DFT results

Within HSE06, a V_Se center in monoclinic Ba₂GeTe₂Se₂ (space group P2₁/m) (remark: further charges may be stable) is found to have a charge-state transition level (2+/0) referenced to the VBM of 0.44 eV and a charge-state transition level (2+/0) under the CBM of 1.11 eV.

A V_S center in tetragonal AgCuAl₂S₄ (silver copper aluminum sulfide) (space group I-42m) was studied in HSE06, where its charge-state transition level (2+/0) referenced to the VBM equals 0.38 eV, its charge-state transition level (2+/0) under the CBM equals 2.20 eV, its charge-state transition level (0/-) referenced to the VBM equals 1.73 eV, its charge-state transition level (0/-) under the CBM equals 0.85 eV, its charge-state transition level (-/2-) referenced to the VBM equals 2.42 eV and its charge-state transition level (-/2-) under the CBM equals 0.16 eV.